Simulation summary

Crystal  Space group  Functional  B<sub>0</sub> [GPa]
barium calcium rhodium germanide (BaCaRh<sub>2</sub>Ge<sub>2</sub>)  No. 99  r2SCAN+rVV10  40